Calculated properties

| Crystal | Symmetry | Theory | Result |
|---|---|---|---|
| tetragonal ordered Ga0.6Al0.4As | #119 | HSE06 | cell volume V (20 atoms) 457.1 Å³ |
| KMoF4 | P4/mbm | PBE | cell volume V 210.4 Å³; number of atoms in the cell 12 |
| orthorhombic Mg6Cu2In | #71 | r2SCAN | cell volume V (Z = 4) 709.9 Å³; volume per atom 19.72 Å³ |
| orthorhombic TlNbSe3 | #36 | r2SCAN+rVV10 | cell volume V (20 atoms) 532.0 Å³; volume per atom 26.60 Å³ |
| hexagonal V3Pb | #194 | PBEsol | cell volume V (Z = 2) 125.3 Å³ |
| Ce2Li3Ag | R-3m | MACE-MPA-0 (machine-learned potential) | cell volume V (hexagonal axes) 400.8 Å³; number of atoms in the cell 18; volume per atom 22.27 Å³ |
| cubic MgPtCuGa | #216 | BLYP | cell volume V (Z = 4) 251.2 Å³; volume per atom 15.70 Å³ |
| ZnAl2Te4 | Fd-3m | HSE06+D3 | cell volume V 1459 Å³; number of atoms in the cell 56 |
| tetragonal LaTaO4 (lanthanum tantalate) | #115 | MACE-MPA-0+D3(BJ) (machine-learned potential) | cell volume V 74.12 Å³; number of formula units Z 1 |
| tetragonal SrGeSSe | #123 | vdW-DF | cell volume V (Z = 1) 111.7 Å³ |
| rhombohedral RbRhS2 | #160 | MS1 | cell volume V (hexagonal axes, Z = 3) 257.5 Å³ |
| tetragonal Ru2CuAl3 | #123 | WC | cell volume V (6 atoms) 79.44 Å³ |
| tetragonal Au3GaSb2 | #139 | SG4 | cell volume V 258.5 Å³; number of atoms in the cell 12 |
| trigonal InScO3 | #156 | PBEsol | cell volume V (Z = 1) 58.56 Å³ |
| tetragonal BiIn3Te2 | #139 | r2SCAN+rVV10 | cell volume V (Z = 2) 357.5 Å³; volume per atom 29.79 Å³ |
| monoclinic Cs2Ti6O13 | #12 | HSE06 | cell volume V 561.1 Å³; number of formula units Z 2 |